Simulation summary

tetragonal Ta-Pd-Pt compound TaPd2Pt (space group I4/mmm, no. 139) by r2SCAN meta-GGA → unit cell volume (8 atoms) 122.6 Å³
monoclinic Nb-Cr-W compound Nb2CrW2 (space group C2/m, no. 12) by GGA-PBEsol → unit cell volume (Z = 4) 311.4 Å³, volume per atom 15.57 Å³
cubic AsTe (space group Fm-3m, no. 225) by r2SCAN+rVV10 → unit cell volume (8 atoms) 202.8 Å³
SrAsNO2 (space group P4/mmm) by DFT-LDA → unit cell volume (5 atoms) 57.17 Å³
rhombohedral MgBeSe2 (magnesium beryllium selenide) (space group R-3m, no. 166) by GGA-PBEsol → unit cell volume (hexagonal axes, Z = 3) 207.1 Å³
tetragonal Ti-Pt-In compound Ti2Pt2In (space group P4_2/mnm, no. 136) by r2SCAN meta-GGA → unit cell volume 342.0 Å³, number of atoms in the cell 20
orthorhombic lead titanium oxide (space group Amm2, no. 38) by HSE06 hybrid DFT → unit cell volume (Z = 2) 125.8 Å³
tetragonal carborundum (space group I-4m2, no. 119) by r2SCAN meta-GGA → unit cell volume (20 atoms) 213.2 Å³
orthorhombic Cd2ZnS3 (cadmium zinc sulfide) (space group Imm2, no. 44) by GGA-PBEsol → unit cell volume (Z = 2) 273.5 Å³
orthorhombic Rb2LiCl3 (rubidium lithium chloride) (space group Cmcm, no. 63) by r2SCAN+rVV10 → unit cell volume (Z = 4) 654.7 Å³, volume per atom 27.28 Å³
hexagonal MoNbSe2S2 (space group P-6m2, no. 187) by DFT-LDA → unit cell volume (Z = 2) 225.4 Å³
tetragonal Sc2AlN3 (scandium aluminum nitride) (space group I4/mmm, no. 139) by GGA-PBEsol → unit cell volume (12 atoms) 124.5 Å³, volume per atom 10.38 Å³
orthorhombic ordered KCl0.6Br0.4 (space group Immm, no. 71) by PET-OMat-S (machine-learned potential) → unit cell volume (20 atoms) 692.7 Å³, volume per atom 34.63 Å³
zinc-blende aluminium nitride by rSCAN → unit cell volume 83.45 Å³, number of atoms in the cell 8
PbGeS2Se2 (space group C2/m) by vdW-DF2 → unit cell volume (12 atoms) 317.5 Å³
cubic LiRh2Ge (lithium rhodium germanide) (space group Fm-3m, no. 225) by r2SCAN meta-GGA → unit cell volume 201.3 Å³, number of atoms in the cell 16
monoclinic Hf-Ta-Pt compound HfTaPt10 (space group C2/m, no. 12) by MACE-MPA-0 (machine-learned potential) → unit cell volume 383.8 Å³, number of formula units Z 2
hexagonal GdIr3B2 (gadolinium iridium boride) (space group P6/mmm, no. 191) by r2SCAN meta-GGA → unit cell volume (Z = 1) 80.34 Å³
tetragonal Nb-Al-Co compound NbAlCo2 (space group I-4m2, no. 119) by SG4 → unit cell volume 102.0 Å³, number of formula units Z 2
tetragonal NiPtSi (nickel platinum silicide) (space group P4/nmm, no. 129) by PET-OMat-S (machine-learned potential) → unit cell volume (Z = 2) 77.35 Å³
inverse Heusler GaFeMn2 (space group F-43m, no. 216) by DFT-LDA (remark: doubtful) → unit cell volume 175.4 Å³, number of formula units Z 4
monoclinic NaCuAl2Te4 (sodium copper aluminum telluride) (space group C2/m, no. 12) by r2SCAN+rVV10 → unit cell volume 959.0 Å³, number of formula units Z 4
monoclinic ordered Bi2Te0.75S2.25 (space group Pm, no. 6) by r2SCAN+D3(BJ) → unit cell volume (20 atoms) 551.6 Å³
Pt3Si (space group I-4) by r2SCAN meta-GGA → unit cell volume 471.0 Å³, number of atoms in the cell 32